Calculations on GaAu2MgBa in I-4m2 with r²SCAN yield an imaginary dielectric function ε2 (interband only) at 0.5 eV of 75, an imaginary dielectric function ε2 (interband only) at 0.75 eV of 41, an imaginary dielectric function ε2 (interband only) at 1 eV of 44, an imaginary dielectric function ε2 (interband only) at 1.25 eV of 25, an imaginary dielectric function ε2 (interband only) at 1.5 eV of 26 and an imaginary dielectric function ε2 (interband only) at 2 eV of 12. With r²SCAN, we obtain for Sc6SbO12 in R-3 a mean Sc on-site force constant of 173 N/m, a mean Sb on-site force constant of 524 N/m and a mean O on-site force constant of 190 N/m. With r²SCAN, we obtain for LaNi6Si4 in P-6m2 an electron occupation of the 3p subshell per silicon atom of 3.0 and an occupied Si 3p band centre relative to EF of -4.34 eV. Calculations on CuPtCa4 in C2/c with r²SCAN yield a reflectance at 450 nm of 49 %, a reflectance at 550 nm of 69 %, a reflectance at 633 nm of 71 % and a reflectance at 650 nm of 71 %. Calculations on TaCu2SmSr2O8 in P4/mmm with r2SCAN+U yield an absolute local spin moment on Cu with SOC included and 4f moments omitted of 0.66 Bohr magnetons. With r²SCAN, we obtain for La3Zn2Ga9 in Immm a K0 of 73 GPa. With HSE06, we obtain for Ba4NS in C2/m a calculated energy gap of 0.00 eV. Calculations on AuCsSe2 in Cmcm with r2SCAN+rVV10 yield an EFG Vzz (Cs) of -6.99 ×10²¹ V/m², a ηQ(Cs) of 0.76, a magnitude of e²qQ/h at the Cs site of 0.580 MHz, a highest nuclear quadrupole resonance frequency of cesium of 0.117 MHz, an EFG Vzz (Se) of -38.9 ×10²¹ V/m² and a ηQ(Se) of 0.11.